formula & space group & system & functional & remark & result \\
\hline
Zn5Ir6Al & Immm & - & PET-OMat-S (machine-learned potential) & - & lowest zone-centre optic mode frequency (negative when imaginary) 38.89 cm-1 \\
amorphous Si$_{0.9}$Ca$_{0.1}$O$_{1.9}$ on top of 4H-SiC & - & - & dielectric-dependent PBE0 & a learned potential made the glass & theoretical E$_g$ of the dielectric 8.662 eV \\
tetragonal V$_5$Mo$_2$Al & No. 139 & - & r2SCAN & - & d$_{NN}$(V–Al) 2.63 angstrom; d$_{NN}$(V–Mo) 2.63 angstrom; closest V–V contact distance 2.63 angstrom \\
cubic AgV$_4$Te$_8$ & No. 216 & - & r²SCAN with spin–orbit coupling & - & orbital moment of Ag for a-axis magnetisation -0.007 μ_B; orbital moment of V for a-axis magnetisation -0.006 μ_B \\
cubic magnesium germanide & - & Li replacing Mg & HSE06 & - & (0/-) defect level above the top of the valence band 0.02 eV; (0/-) defect level below the bottom of the conduction band 0.49 eV \\
I41/amd ZrSiO4(110) on I4/mmm Ba2SnO4(001) & - & - & r²SCAN+rVV10 & - & work of separation 0.632 J/m^2; shortest film–substrate distance 1.86 angstrom; interfacial dipole energy 3.05 eV \\
tetragonal SrRu$_2$GeAs & No. 107 & +2% equibiaxial strain in (001) & PBEsol & - & average volume per atom 19.1 A^3/atom \\
tetragonal MgZrN$_2$ & No. 141 & (100) slab, terminated by MgZrN$_2$ over MgZrN$_2$ & r2SCAN & - & E$_{surf}$ 1.31 J/m^2 \\
monoclinic AgMo$_3$O$_6$(PO$_4$)$_2$ & No. 11 & - & r²SCAN+U and HSE06 & - & optical dielectric constant 3.93; phonon contribution to the static permittivity 7.22; index of refraction (n) 1.98; Δn 0.274; reflectivity below the band gap 0.109; electronic dipole polarizability 30.3 Å³ per formula unit \\
tetragonal HfTi$_2$ZnN & No. 123 & - & r2SCAN & - & mean Bader basin volume V$_{Bader}$ of Hf 15.4 Å³; mean Bader basin volume V$_{Bader}$ of Ti 11.9 Å³; mean Bader basin volume V$_{Bader}$ of Zn 22.4 Å³; mean Bader basin volume V$_{Bader}$ of N 11.7 Å³ \\
tetragonal Mn$_4$Ru$_2$Al$_3$Ga$_3$ & No. 139 & - & optB88-vdW & - & DOS near E$_F$ (about ±0.4 eV) 0.787 states/eV per atom; spin polarisation of the electronic states near the Fermi level -47.00 %; largest local spin magnetic moment μ$_{spin}$ 2.482 μ_B \\
tetragonal tribarium silicate & No. 140 & holes in the valence band & HSE06 with spin–orbit coupling & - & Seebeck coefficient (1e+18 cm⁻³ doping, 900 K) 826 μV/K; Seebeck coefficient (1e+19 cm⁻³ doping, 900 K) 628 μV/K; Seebeck coefficient (1e+20 cm⁻³ doping, 900 K) 430 μV/K; Seebeck coefficient (1e+21 cm⁻³ doping, 900 K) 231 μV/K \\
Bi$_2$IrSc$_4$ & I4/mcm & - & r2SCAN & - & average volume per atom 24.5 A^3/atom \\
hexagonal Ag$_3$Au$_3$Zn$_{10}$ & No. 189 & - & r2SCAN & - & plasma energy 5.41 eV; root-mean-square Fermi velocity 9.65 ×10⁵ m/s; ρλ 17.1 ×10⁻¹⁶ Ω m²; minimum unscreened plasma frequency 5.03 eV; maximum Drude plasma frequency 6.10 eV; resistivity × MFP along the best axis 13.6 ×10⁻¹⁶ Ω m² \\
monoclinic In$_3$AlAsSb$_3$ & No. 8 & - & PBEsol & - & average volume per atom 31.5 A^3/atom \\
triclinic In$_2$O(AsO$_4$) & No. 2 & holes in the valence band & HSE06 with spin–orbit coupling & - & Seebeck coefficient (1e+18 cm⁻³ doping, 300 K) 682 μV/K; Seebeck coefficient (1e+19 cm⁻³ doping, 300 K) 483 μV/K; Seebeck coefficient (1e+20 cm⁻³ doping, 300 K) 287 μV/K; Seebeck coefficient (1e+21 cm⁻³ doping, 300 K) 107 μV/K \\